First-principles data

Within r2SCAN+rVV10 shifted to the HSE06 gap, trigonal RbLiIrCl<sub>6</sub> (space group P312, no. 149) is found to have a calculated absorption threshold measured from the band-gap energy of 0.01 eV, a photon energy at which the direct absorption coefficient reaches 10 μm⁻¹ of 1.39 eV, an optical absorption coefficient for vertical transitions at a wavelength of 589 nm of 0.00 per μm and an ideal solar cell efficiency for a 0.5 μm thick absorber with direct absorption only of 20.7 %.

hexagonal Rb<sub>2</sub>Na<sub>3</sub>CuAs<sub>2</sub> (space group P6<sub>3</sub>/mmc, no. 194) was studied in r2SCAN+rVV10 shifted to the HSE06 gap, where its calculated absorption threshold measured from the band-gap energy equals 0.65 eV, its photon energy at which the direct absorption coefficient reaches 10 μm⁻¹ equals 2.19 eV and its ideal solar cell efficiency for a 0.5 μm thick absorber with direct absorption only equals 17.6 %.

Within r2SCAN+rVV10 shifted to the HSE06 gap, triclinic C<sub>20</sub>H<sub>24</sub>N<sub>2</sub>O<sub>14</sub>Rb<sub>2</sub> (space group P-1, no. 2) is found to have a calculated absorption threshold measured from the band-gap energy of 0.28 eV, a photon energy at which the direct absorption coefficient reaches 10 μm⁻¹ of 2.86 eV, an optical absorption coefficient for vertical transitions at a wavelength of 589 nm of 0.00 per μm and an ideal solar cell efficiency for a 0.5 μm thick absorber with direct absorption only of 5.9 %.

Within r2SCAN shifted to the HSE06 gap, orthorhombic ZnInON (space group Pca2<sub>1</sub>, no. 29) is found to have a calculated absorption threshold measured from the band-gap energy of 0.02 eV, a photon energy at which the direct absorption coefficient reaches 10 μm⁻¹ of 2.20 eV, an optical absorption coefficient for vertical transitions at a wavelength of 589 nm of 9.4 per μm and an ideal solar cell efficiency for a 0.5 μm thick absorber with direct absorption only of 32.9 %.

monoclinic antimony trisulfide (space group P2<sub>1</sub>/m, no. 11) was studied in r2SCAN+rVV10 shifted to the HSE06 gap, where its calculated absorption threshold measured from the band-gap energy equals 0.09 eV, its photon energy at which the direct absorption coefficient reaches 10 μm⁻¹ equals 1.92 eV and its ideal solar cell efficiency for a 0.5 μm thick absorber with direct absorption only equals 28.9 %.

rhombohedral PaFeH<sub>6</sub> (space group R-3m, no. 166) was studied in r2SCAN shifted to the HSE06 gap, where its calculated absorption threshold measured from the band-gap energy equals 0.03 eV, its photon energy at which the direct absorption coefficient reaches 10 μm⁻¹ equals 2.52 eV, its optical absorption coefficient for vertical transitions at a wavelength of 589 nm equals 0.00 per μm and its ideal solar cell efficiency for a 0.5 μm thick absorber with direct absorption only equals 14.2 %.

rhombohedral Th<sub>3</sub>AmO<sub>8</sub> (space group R-3m, no. 166) was studied in r2SCAN shifted to the HSE06 gap, where its calculated absorption threshold measured from the band-gap energy equals 0.47 eV, its photon energy at which the direct absorption coefficient reaches 10 μm⁻¹ equals 5.33 eV, its optical absorption coefficient for vertical transitions at a wavelength of 589 nm equals 0.00 per μm and its ideal solar cell efficiency for a 0.5 μm thick absorber with direct absorption only equals 4.5 %.

Al2S3 (space group C2/m) was studied in r2SCAN shifted to the HSE06 gap, where its calculated absorption threshold measured from the band-gap energy equals 0.54 eV, its photon energy at which the direct absorption coefficient reaches 10 μm⁻¹ equals 4.38 eV, its optical absorption coefficient for vertical transitions at a wavelength of 589 nm equals 0.00 per μm and its ideal solar cell efficiency for a 0.5 μm thick absorber with direct absorption only equals 3.9 %.

Within r2SCAN+rVV10 shifted to the HSE06 gap, monoclinic MgSb<sub>2</sub>Se<sub>4</sub> (space group C2/m, no. 12) is found to have a calculated absorption threshold measured from the band-gap energy of 0.38 eV, a photon energy at which the direct absorption coefficient reaches 10 μm⁻¹ of 1.77 eV, an optical absorption coefficient for vertical transitions at a wavelength of 589 nm of 17 per μm and an ideal solar cell efficiency for a 0.5 μm thick absorber with direct absorption only of 22.7 %.

monoclinic Rb<sub>2</sub>SiTe<sub>3</sub> (space group C2/m, no. 12) was studied in r2SCAN+rVV10 shifted to the HSE06 gap, where its calculated absorption threshold measured from the band-gap energy equals 0.64 eV, its photon energy at which the direct absorption coefficient reaches 10 μm⁻¹ equals 3.19 eV, its optical absorption coefficient for vertical transitions at a wavelength of 589 nm equals 0.88 per μm and its ideal solar cell efficiency for a 0.5 μm thick absorber with direct absorption only equals 14.2 %.

Within r2SCAN+rVV10 shifted to the HSE06 gap, monoclinic Tl<sub>3</sub>LaCe<sub>2</sub>Se<sub>6</sub> (space group C2/m, no. 12) is found to have a calculated absorption threshold measured from the band-gap energy of 0.49 eV, a photon energy at which the direct absorption coefficient reaches 10 μm⁻¹ of 4.41 eV, an optical absorption coefficient for vertical transitions at a wavelength of 589 nm of 0.00 per μm and an ideal solar cell efficiency for a 0.5 μm thick absorber with direct absorption only of 4.4 %.

Within r2SCAN+rVV10 shifted to the HSE06 gap, triclinic KNa<sub>2</sub>NbBr<sub>8</sub> (space group P-1, no. 2) is found to have a calculated absorption threshold measured from the band-gap energy of 0.09 eV, a photon energy at which the direct absorption coefficient reaches 10 μm⁻¹ of 1.83 eV, an optical absorption coefficient for vertical transitions at a wavelength of 589 nm of 24 per μm and an ideal solar cell efficiency for a 0.5 μm thick absorber with direct absorption only of 27.4 %.

Within r2SCAN shifted to the HSE06 gap, Cs2Bi(CO3)2 (space group C2/m) is found to have a calculated absorption threshold measured from the band-gap energy of 0.02 eV, a photon energy at which the direct absorption coefficient reaches 10 μm⁻¹ of 2.14 eV, an optical absorption coefficient for vertical transitions at a wavelength of 589 nm of 0.00 per μm and an ideal solar cell efficiency for a 0.5 μm thick absorber with direct absorption only of 3.1 %.

Rb2SnI2Br4 (space group I4/mmm) was studied in r2SCAN+rVV10 shifted to the HSE06 gap, where its calculated absorption threshold measured from the band-gap energy equals 0.55 eV, its photon energy at which the direct absorption coefficient reaches 10 μm⁻¹ equals 3.01 eV, its optical absorption coefficient for vertical transitions at a wavelength of 589 nm equals 1.8 per μm and its ideal solar cell efficiency for a 0.5 μm thick absorber with direct absorption only equals 14.6 %.

Within r2SCAN+rVV10 shifted to the HSE06 gap, monoclinic TlBSe<sub>4</sub> (space group C2/c, no. 15) is found to have a calculated absorption threshold measured from the band-gap energy of 0.36 eV, a photon energy at which the direct absorption coefficient reaches 10 μm⁻¹ of 2.62 eV, an optical absorption coefficient for vertical transitions at a wavelength of 589 nm of 0.00 per μm and an ideal solar cell efficiency for a 0.5 μm thick absorber with direct absorption only of 14.6 %.

Am3NbO6 (space group P21/c) was studied in r2SCAN shifted to the HSE06 gap, where its calculated absorption threshold measured from the band-gap energy equals 0.02 eV, its photon energy at which the direct absorption coefficient reaches 10 μm⁻¹ equals 1.07 eV, its optical absorption coefficient for vertical transitions at a wavelength of 589 nm equals 26 per μm and its ideal solar cell efficiency for a 0.5 μm thick absorber with direct absorption only equals 31.1 %.